formula & symmetry & method & result \\
\hline
LaNi3Ga & Imma & r2SCAN & ε″ (interband, 0.5 eV) 87; ε″ (interband, 0.75 eV) 56; ε″ (interband, 1 eV) 43; ε″ (interband, 1.25 eV) 39; ε″ (interband, 1.5 eV) 33; ε″ (interband, 2 eV) 19 \\
cubic CaPtSi & P2_13, No. 198 & r2SCAN & ε″ (interband, 3 eV) 10; ε″ (interband, 5 eV) 5.4 \\
tetragonal Y2RhIr4Ge3 & P-4m2, No. 115 & r2SCAN & ε″ (interband, 3 eV) 12; ε″ (interband, 5 eV) 9.1 \\
SrMg2Au2 & I4/mmm & r2SCAN & ε″ (interband, 0.5 eV) 39; ε″ (interband, 0.75 eV) 59; ε″ (interband, 1 eV) 39; ε″ (interband, 1.25 eV) 24; ε″ (interband, 1.5 eV) 18; ε″ (interband, 2 eV) 14 \\
orthorhombic MoNiPt2 & Pmmm, No. 47 & r2SCAN & ε″ (interband, 3 eV) 20; ε″ (interband, 5 eV) 8.6 \\
BaYRh4 & F-43m & r2SCAN & ε″ (interband, 3 eV) 17; ε″ (interband, 5 eV) 7.5 \\
orthorhombic CaPt5P2 & Immm, No. 71 & r2SCAN & ε″ (interband, 3 eV) 10; ε″ (interband, 5 eV) 7.3 \\
tetragonal La2Pd4Sn3Sb & P-4m2, No. 115 & r2SCAN & ε″ (interband, 0.5 eV) 69; ε″ (interband, 0.75 eV) 37; ε″ (interband, 1 eV) 23; ε″ (interband, 1.25 eV) 18; ε″ (interband, 1.5 eV) 17; ε″ (interband, 2 eV) 14 \\